tetragonal ScVCu4Al2 (P4/mmm) was studied in r2SCAN+SOC, where its magnetic anisotropy energy density equals 0.067 MJ/m³ and its MCA energy equals 0.046 meV per magnetic atom.
AmSiF7 (P21) was studied in r2SCAN shifted to the HSE06 gap, where its static refractive index n(0) equals 1.47, its high-frequency dielectric constant equals 2.16, its RI at 589 nm equals 1.48, its long-wavelength birefringence equals 0.019, its birefringence at 589 nm equals 0.022 and its Abbe number (ν_d) equals 65.
Within r2SCAN, tetragonal Mg2Ir5InB2 (P4/mbm) is found to have an imaginary dielectric function ε_2 (interband only) at 3 eV of 11 and an imaginary dielectric function ε_2 (interband only) at 5 eV of 9.0.
Within r2SCAN+rVV10, rhombohedral CdAlSbS (R3m) is found to have a square root of the c-axis mean-square displacement (MSD) of Cd at 298 K of 0.118 Å, an rms displacement of Cd perpendicular to c at 298 K of 0.136 Å, a square root of the c-axis mean-square displacement (MSD) of Al at 298 K of 0.108 Å, an rms displacement of Al perpendicular to c at 298 K of 0.107 Å, a square root of the c-axis mean-square displacement (MSD) of Sb at 298 K of 0.106 Å and an rms displacement of Sb perpendicular to c at 298 K of 0.102 Å.
a (10-10)-oriented rhombohedral Mn3CrS6 surface (R-3) (terminated by Mn3CrS6 over Mn3CrS6) was studied in r2SCAN, where its work function equals 5.3 eV.
Within r2SCAN+rVV10, trigonal GeSiTe3 (P-31m) (temperature: 300 K) is found to have a median free path of the heat carriers of 30 nm, a median v_g (heat carriers) of 1.7 km/s and a median phonon scattering time for heat-carrying modes of 15 ps.
Within PBEsol+D3, neutral sulfur on the gallium site (site 7 of 8) in trigonal Ga8TeSe5S2 (P3m1) (calculated in a cell of 48 atoms) (remark: doubtful: the moment doesn't fit the electron count, so bands are partly filled on this k-mesh) is found to have a cell spin magnetic moment of 0.795 μB and a maximum spin magnetic moment on a single atom of 0.261 μB.
Within r2SCAN+U, rhombohedral CoTiF6 (R-3) is found to have a √⟨u²⟩ per Cartesian component for Co at 298 K of 0.090 Å, a √⟨u²⟩ per Cartesian component for Ti at 298 K of 0.085 Å and a √⟨u²⟩ per Cartesian component for F at 298 K of 0.122 Å.
monoclinic Na(NH3)2Br (C2/c) was studied in r2SCAN+SOC, where its valence-band spin splitting equals 0.00 meV, its α (VB spin splitting) equals 0.00 eV Å, its spin splitting of the conduction band equals 0.00 meV and its conduction-band spin-splitting coefficient α equals 0.00 eV Å.
Within r2SCAN+D3(BJ), orthorhombic CN6O (Pnma) ((001) biaxial strain, ε = +2.25%) (remark: doubtful) is found to have a hole conductivity effective mass (directional harmonic mean) of 3.503 m₀.
monoclinic AcCrSbO6 (Cc) was studied in r2SCAN+U, where its electron effective mass m* equals 15.00 m₀.
Within HSE06, tetragonal Pd2Ge (I4/mmm) is found to have a computed energy gap of 0.0 eV.
tetragonal CuCd2GaTe4 (I-42m) was studied in r2SCAN+rVV10, where its lattice vibrational free energy at 50 K equals 20 meV per atom, its lattice vibrational free energy at 100 K equals 13 meV per atom, its lattice vibrational free energy at 200 K equals -16 meV per atom, its lattice vibrational free energy at 298 K equals -56 meV per atom, its lattice vibrational free energy at 600 K equals -223 meV per atom and its lattice vibrational free energy at 1000 K equals -505 meV per atom.
Within r2SCAN+SOC, SnAgIn (P4/nmm) is found to have a computed energy gap of 0.0 eV.
Within SG4, O substituting for N (site 2 of 2) in Zr3Ti2TaN6 (C2/m) (1 in 18) is found to have a density of states N(E) averaged over approximately E_F ± 0.4 eV of 0.393 states/eV per atom.
Within MACE-MPA-0 (machine-learned potential), monoclinic Ca4PCl5 (C2/m) (+1% [100] uniaxial strain) is found to have an atomic volume of 29 A^3/atom.